formula	symmetry	system	method	remark	result
orthorhombic La3Ru2Sn7	Cmmm, No. 65	-	DFT (r2SCAN)	-	mean imaginary part of the interband dielectric function from 800 to 2500 nm 31
orthorhombic PbLaFe2O6	Imm2, No. 44	-	r2SCAN+U	-	per-atom electron population of the occupied Pb(6s) states 1.9; occupied Pb 6s band center relative to the Fermi level -5.65 eV; per-atom electron population of the occupied Pb(6p) states 0.9; occupied Pb 6p band center relative to the Fermi level -3.68 eV; per-atom electron population of the occupied La(5d) states 1.1; occupied La 5d band center relative to the Fermi level -3.61 eV
orthorhombic SrAgSn	Pnma, No. 62	-	DFT (r2SCAN)	-	absorption cross section per particle volume (C_abs/V) for a small sphere immersed in water, 400 to 700 nm 18 μm²/μm³; absorption cross section per particle volume (C_abs/V) for a small sphere immersed in water, 700 to 1350 nm 8.6 μm²/μm³
tetragonal HfMnRu2	P4/mmm, No. 123	-	DFT (r2SCAN)	-	enthalpy of formation -0.48 eV atom⁻¹
rhombohedral Ca4MgSe5	R-3m, No. 166	(10-110) slab, outermost layer Ca4MgSe5, subsurface Ca4MgSe5	r2SCAN+rVV10	-	Ca surface-atom displacement along the outward normal, referenced to the slab center -0.04 Å; Mg surface-atom displacement along the outward normal, referenced to the slab center -0.28 Å
trigonal VWSi2C4	P3m1, No. 156	-	r2SCAN-L	-	enthalpy of formation 0.02 eV atom⁻¹
KAuI4	P21/c	(001) surface, 6.8 Å film	PET-OMAD-S (machine-learned potential)	-	surface energy γ 0.09 J/m2
Cmcm ZrGe2(010)/I-43m Ca4Al6O13(100) Schottky contact	-	-	r2SCAN+rVV10 with HSE06 band edges	this method failed a lab check: a barrier's change between two metals on one substrate	Schottky barrier height for electrons 0.82 eV; Schottky barrier height for holes 4.78 eV
monoclinic Y4IrInGe4	C2/m, No. 12	-	hybrid DFT (HSE06)	-	theoretical electronic band gap Eg with SOC included 0.00 eV
orthorhombic C8H7N3S2	P212121, No. 19	-	r2SCAN+rVV10	-	hole effective mass along [010] 2.4 m₀; a-axis hole mass mh,a 5.6 m₀; effective hole mass along the crystallographic c axis 8.7 m₀
tetragonal Hf4CN	I41md, No. 109	-	DFT (r2SCAN)	-	ρλ product along the least favorable axis 18.9 ×10⁻¹⁶ Ω m²
tetragonal MgY2Ag5	I4/mmm, No. 139	Zr dopant on an Y site (Zr_Y), 1 out of 8	DFT-PBEsol	-	lattice parameter a 4.887 Å; lattice parameter c 13.32 Å; average distance from the impurity site to the 14 nearest atoms 3.169 Å; ΔV/V (per-atom volumes) -1.180 %
monoclinic Li4MnSn2Se7	Cc, No. 9	-	r2SCAN+rVV10	-	elastic stiffness C46 0.1 GPa
PtSiAs	Pbca	-	DFT (r2SCAN)	-	mean net atomic charge of Pt from Bader analysis -1.11 e; mean net atomic charge of Si from Bader analysis 1.32 e; mean net atomic charge of As from Bader analysis -0.21 e
Ca4Sn3Te7	I4/mmm	interstitial H	the study of a defect (r2SCAN+rVV10, against HSE06's band edges)	-	mid-gap defect formation energy in the most favourable chemical-potential limit 1.68 eV
cubic CuCr2Te4	Fd-3m, No. 227	-	DFT-PBEsol	-	ρ(300 K) 59.0 μΩ-cm
orthorhombic Cr2Mn2SiB4	Immm, No. 71	(121) slab	DFT (r2SCAN)	-	workfunction 4.86 eV
tetragonal MoGe2	-	-	HSE06 + spin-orbit coupling	-	intrinsic carrier concentration at 300 K 4.7e+20 per cm³; intrinsic carrier concentration at 600 K 5e+20 per cm³; intrinsic carrier concentration at 900 K 5.5e+20 per cm³
tetragonal MgCuAs	P4/nmm, No. 129	H at an interstitial site (H_i)	r2SCAN with HSE06 band edges	-	(0/-1) defect level above the top of the valence band 0.01 eV; (0/-1) defect level below the bottom of the conduction band 0.22 eV
BaMgO2	P3121	-	DFT (r2SCAN)	-	ordinary refractive index 1.837; refractive index for polarisation parallel to the c-axis 1.858
NaYbP2S6	P-1	on the r2SCAN structure	hybrid DFT (HSE06)	-	theoretical band gap Eg 1.39 eV
monoclinic Rb2PbPuSe4	P2/m, No. 10	-	r2SCAN+rVV10	-	magnetization M 0.00 Bohr magnetons per atom
hexagonal Sr2PdIn3	P63/mmc, No. 194	-	DFT (r2SCAN)	-	Pd–In nearest-neighbor distance 2.93 Å; Sr–In nearest-neighbor distance 3.44 Å
Ca2BN2H	Pnma	(100) surface, ending in Ca over H	DFT (r2SCAN)	-	theoretical band gap at the surface 2.07 eV